{"formula": "vanadium digermanide (VGe2)", "sg": "#139", "xc": "r2SCAN", "resistivity × MFP, worst axis [×10⁻¹⁶ Ω m²]": 16.2}
{"formula": "Co2Pd", "sg": "#139", "xc": "r2SCAN", "resistivity × MFP, worst axis [×10⁻¹⁶ Ω m²]": 8.64, "transport spin polarisation [%]": 36}
{"formula": "CaRh2Al2", "sg": "#127", "xc": "r2SCAN", "resistivity × MFP, worst axis [×10⁻¹⁶ Ω m²]": 18.2}
{"formula": "YbAg2Se2", "sg": "P-3m1", "xc": "r2SCAN", "resistivity × MFP, worst axis [×10⁻¹⁶ Ω m²]": 286}
{"formula": "Y3Ni4B4C3", "sg": "I4/mmm", "xc": "r2SCAN", "resistivity × MFP, worst axis [×10⁻¹⁶ Ω m²]": 30.2}
{"formula": "BaScPd2Ga2", "sg": "#164", "xc": "r2SCAN", "resistivity × MFP, worst axis [×10⁻¹⁶ Ω m²]": 30.6}
{"formula": "CoPdRh2O6", "sg": "Cmmm", "xc": "r²SCAN+U", "resistivity × MFP, worst axis [×10⁻¹⁶ Ω m²]": 45.3, "transport spin polarisation [%]": 14}
{"formula": "Pd3CuAu4", "sg": "#12", "xc": "r2SCAN", "resistivity × MFP, worst axis [×10⁻¹⁶ Ω m²]": 12.9}
{"formula": "Y3Pt5", "sg": "#63", "xc": "r2SCAN", "resistivity × MFP, worst axis [×10⁻¹⁶ Ω m²]": 24.5}
{"formula": "TaNi6Zn", "sg": "P4/mmm", "xc": "r2SCAN", "resistivity × MFP, worst axis [×10⁻¹⁶ Ω m²]": 25.9, "transport spin polarisation [%]": 0.0}
{"formula": "YSc4Pd5", "sg": "P4/mmm", "xc": "r2SCAN", "resistivity × MFP, worst axis [×10⁻¹⁶ Ω m²]": 25.3}
{"formula": "Nb3Mo4", "sg": "#148", "xc": "r2SCAN", "resistivity × MFP, worst axis [×10⁻¹⁶ Ω m²]": 7.47}
{"formula": "Yb2SnGe2", "sg": "#127", "xc": "r2SCAN", "resistivity × MFP, worst axis [×10⁻¹⁶ Ω m²]": 24.4}
{"formula": "NbVP", "sg": "#189", "xc": "r2SCAN", "resistivity × MFP, worst axis [×10⁻¹⁶ Ω m²]": 48.7}
{"formula": "ScNiIrGa", "sg": "#119", "xc": "r2SCAN", "resistivity × MFP, worst axis [×10⁻¹⁶ Ω m²]": 44.3}
{"formula": "Mg4Pd15Te", "sg": "#123", "xc": "r2SCAN", "resistivity × MFP, worst axis [×10⁻¹⁶ Ω m²]": 20.7}
{"formula": "Mg2Cu3Ge2", "sg": "#12", "xc": "r2SCAN", "resistivity × MFP, worst axis [×10⁻¹⁶ Ω m²]": 18.2}
{"formula": "Ti6C3O2N", "sg": "#12", "xc": "r2SCAN", "resistivity × MFP, worst axis [×10⁻¹⁶ Ω m²]": 22.3}
{"formula": "Ba6AuN", "sg": "#162", "xc": "r²SCAN+rVV10", "resistivity × MFP, worst axis [×10⁻¹⁶ Ω m²]": 50.6, "transport spin polarisation [%]": -20}
{"formula": "WRhPt", "sg": "#107", "xc": "r2SCAN", "resistivity × MFP, worst axis [×10⁻¹⁶ Ω m²]": 19.6}
{"formula": "PdAgAu", "sg": "I4mm", "xc": "r2SCAN", "resistivity × MFP, worst axis [×10⁻¹⁶ Ω m²]": 12.6}
{"formula": "ScTiZn6", "sg": "#187", "xc": "r2SCAN", "resistivity × MFP, worst axis [×10⁻¹⁶ Ω m²]": 19.1}
{"formula": "ScCuAg", "sg": "P4/nmm", "xc": "r2SCAN", "resistivity × MFP, worst axis [×10⁻¹⁶ Ω m²]": 28.0}
{"formula": "Mg4PtAg2", "sg": "R-3m", "xc": "r2SCAN", "resistivity × MFP, worst axis [×10⁻¹⁶ Ω m²]": 16.9}